Compound; Symmetry; Method; Remark; Result
Zn3In2S6; P3m1, #156; GGA-PBEsol; -; "conventional cell volume 232.2 Å³; number of atoms in the cell 11; volume per atom 21.11 Å³"
CH7B3O; P-1; rVV10; -; "unit cell volume 226.8 Å³; number of atoms in the cell 24"
Ca2LuGeN; P4/mmm, #123; GGA-PBEsol; -; cell volume (Z = 1) 100.8 Å³
GaBiSe4; Cmmm; GGA-PBEsol; -; cell volume (Z = 2) 321.3 Å³
CsSmMgSe3; Cmcm, #63; r²SCAN; -; volume of the unit cell (24 atoms) 788.6 Å³
Ni2RuWRe2O11F; Amm2, #38; r²SCAN; -; "volume of the conventional unit cell (Z = 2) 387.7 Å³; volume per atom 10.77 Å³"
HfPb2; Cmcm; PET-MAD-S 1.6 (machine-learned potential); doubtful: it relaxed to a cell whose proportions differ from the given one's by over 8%; "unit cell volume 304.0 Å³; number of formula units Z 4; volume per atom 25.34 Å³"
Sc3Al2N5; I4/mmm, #139; PET-OMAD-S (machine-learned potential); -; "volume of the unit cell 203.2 Å³; number of atoms in the cell 20; volume per atom 10.16 Å³"
Hf3SnO8; P-1, #2; HSE; -; volume of the unit cell (Z = 2) 277.9 Å³
MgY2HfO6; R3, #146; r²SCAN0; -; volume of the conventional unit cell (hexagonal axes, 30 atoms) 376.2 Å³
Ba2CuGa; P21/m, #11; r²SCAN; -; volume of the unit cell (Z = 2) 263.1 Å³
Tb7RhI12; R-3; HSE; -; "unit-cell volume (hexagonal axes) 2344 Å³; number of formula units Z 3; volume per atom 39.06 Å³"